First-principles data

B1WC run on NdTeF in Cmme finished: magnetic moment = 0.00 μB/atom
DFT-r2SCAN run on HfTaSi in P4/mbm finished: magnetic moment = 0.00 μB/atom
r²SCAN+U run on WSiO4 in Cc, #9 finished: magnetic moment = 0.00 μB/atom
DFT-HSE06 run on Ti3Ca4O10 in Pmc21, #26 finished: magnetic moment = 0.00 μB/atom
r²SCAN+U+rVV10 run on CoFr3Br5 in I4/mcm, #140 finished: magnetic moment = 0.33 μB/atom
DFT-r2SCAN run on Ga9Ir3Ho2 in Cmcm, #63 (remark: 4f moments left out) finished: magnetic moment = 0.00 μB/atom
DFT-PBEsol run on Fe2HfGe in Fm-3m, #225, (110) facet, film 4.2 angstroms in thickness (remark: doubtful) finished: magnetic moment = 0.38 μB/atom
DFT-r2SCAN run on La2N3H3 in P-1 finished: magnetic moment = 0.00 μB/atom
DFT-r2SCAN run on GaZnNi6 in P4/mmm, #123 finished: magnetic moment = 0.30 μB/atom
r²SCAN+U run on Au2NiF8 in P21/c, #14 finished: magnetic moment = 0.00 μB/atom
r²SCAN+rVV10 run on MoIrO5 in P-1, #2 (remark: the magnetic order is undecided) finished: magnetic moment = 0.01 μB/atom
DFT-r2SCAN run on Ca3CdS4 in Pm-3m finished: magnetic moment = 0.00 μB/atom